Calculated properties

DFT-r2SCAN run on MgPd3Ga in Cmcm finished: DOS(EF) = 0.37 per eV per atom
DFT-r2SCAN run on AgCuZrSe3 (silver copper zirconium selenide) in P2_1/m finished: energy spacing of the two uppermost valence bands = 0.28 eV